Computed values

DFT-PBEsol predicts that K4ClF3 [No. 221] has a mass density of 2.313 g/cm³, an avg. NN distance rNN of 2.816 angstrom, a lattice parameter a of 5.632 angstrom, an average bond length from Cl to its 6 closest atoms of 2.816 angstrom and an average bond length from F to its 6 closest atoms of 2.816 angstrom.
DD-r²SCANH with spin-orbit coupling predicts that NbBO4 [No. 88] has a DD-r2SCANH minimum direct gap minus fundamental gap of 0.10 eV.
the Bethe-Salpeter equation (on r²SCAN's bands) predicts that CsBeF3 [No. 36] has a BSE binding energy of the lowest singlet exciton of 1.632 eV, an energy offset ΔE of the lowest optically bright exciton from the lowest singlet state of 0.000 meV, a total oscillator strength f_tot of the first bright exciton of 0.52 per nm³, a lowest bright exciton oscillator strength for optimally polarised light of 1.6 per nm³ and a ΔEST of 142.0 meV.
DFT (r2SCAN) predicts that BaSiN2 [I-42d] has a mass density of 5.56 g/cm³, a formation energy with respect to competing phases of 111 meV atom⁻¹ and an E_coh of 5.33 eV per atom.
HSEsol gives PtPdSe4 [No. 14] (-2% [001] uniaxial strain) a calculated Eg^dir of 1.406 eV.
DFT (r2SCAN) predicts that TaAs (tantalum arsenide) [No. 109] has a mass density of 12.25 g/cm³, a formation energy with respect to competing phases of -54 meV atom⁻¹, an E_coh of 6.05 eV per atom and a density of states at the Fermi level of 0.05 per eV per atom.
DFT-PBE predicts that NdTiN2 [R-3m] has a mass density of 7.14 g/cm³, a formation energy with respect to competing phases of 174 meV atom⁻¹ and a density of states at the Fermi level of 0.31 per eV per atom.
DFT (r2SCAN) predicts that SrAg3Al2 [P6/mmm] has a mass density of 6.24 g/cm³, a formation energy with respect to competing phases of 52 meV atom⁻¹, an E_coh of 3.16 eV per atom and a density of states at the Fermi level of 0.41 per eV per atom.
DFT (LDA) predicts that gamma-titanium aluminide (under 2 GPa) has a calculated band gap of 0.0 eV. Experimentally, TiAl (phase not stated) at ambient pressure has a band gap of 0 eV (metallic, no gap).
DFT-PBEsol predicts that CsKH2F4 [I422] has a directionally averaged hole effective mass (harmonic mean) of 2.915 m₀ and a highest Γ-point phonon frequency of the simulation cell of 1773 cm-1.
r²SCAN+rVV10 gives Ca6BiAsN2 [No. 123] a calculated band gap of 0.8 eV.
DFT-PBE gives TiCoCu2 [No. 99] (remark: doubtful: it includes the strain energy of another functional's geometry) a formation energy per atom of -0.1 eV per atom.
PBE+D3(BJ) gives MgZnO2 [No. 123] an effective mass of electrons of 0.23 m₀.
r²SCAN+rVV10 predicts that TlIn3I4 [No. 25] has a conduction-band density of states effective mass of 0.44 m₀, a minimum directional electron effective mass of 0.19 m₀, an electron effective mass in the heaviest direction of 0.52 m₀, a vertical energy gap from the conduction band edge to the next band up of 0.79 eV, a valence-band DOS effective mass of 0.58 m₀ and an effective hole mass mh* along the direction of smallest mass of 0.15 m₀.
r²SCAN+rVV10 predicts that HfZr2Se4S2 [C2/m] has a mass density of 5.55 g/cm³, a formation energy with respect to competing phases of 9 meV atom⁻¹ and an E_coh of 5.60 eV per atom.
r²SCAN with independent particles and HSE06's gap, at 589 nm predicts that Sb8O11 [No. 44] has a refractive-index anisotropy Δn at 589 nm (when below the direct energy gap) of 0.268 and an index of refraction at λ = 589 nm (if hν is below the direct bandgap) of 2.29.
PBEsol+DMFT at 600 K, paramagnetic gives K2NiF4-type La2NiO4 (double counting: following, kelvin: 600) a DMFT-calculated electronic gap of the paramagnet of 0.9 eV, a largest long-lived local moment along one axis in paramagnetic DMFT of 1.8 μB and a highest DMFT-calculated instantaneous local moment along the quantization axis of 1.88 μB. In the lab, La2NiO4 (K2NiF4 type, I4/mmm) shows a band gap of 4.0 eV.
DFT (r2SCAN) gives NbPt2 [No. 139] a net spin moment of 0.0 μB/atom.
DFT-PBEsol gives MgO (magnesium oxide) a bulk elastic modulus of 158 GPa. In the lab, it shows a bulk modulus of 160 GPa (cubic).
DFT (r2SCAN) gives Pt2IrO6 [No. 12] a calculated band gap of 0.3 eV.
DFT-PBEsol predicts that Ta2Be [No. 140] has a bulk resistivity at room temperature of 36 μΩ cm.
DFT (r2SCAN) gives NiCoO(PO4) [No. 15] a mass density of 4.48 g/cm³, a formation energy with respect to competing phases of 29 meV atom⁻¹ and an E_coh of 5.13 eV per atom.
r²SCAN+rVV10 gives BaLu2Te4 [No. 12] a formation energy with respect to competing phases of 54 meV atom⁻¹.
PBEsol, with HSE06's band energies gives 2H-LiNbS2 [No. 194] (carriers: electrons) a mobility of electrons along the most favourable axis, calculated with full matrix elements of 170 cm²/Vs, an ab-plane electron mobility μe for tetragonal, trigonal or hexagonal symmetry of 130 cm²/Vs, an electron mobility along the c axis of a tetragonal, trigonal or hexagonal crystal of 170 cm²/Vs, an electron weighted mobility μw of 370 cm²/Vs, an electron momentum scattering time of 47 fs and a magnitude of the Seebeck coefficient at an electron concentration of 10¹⁸ cm⁻³ in that model of 510 μV K⁻¹.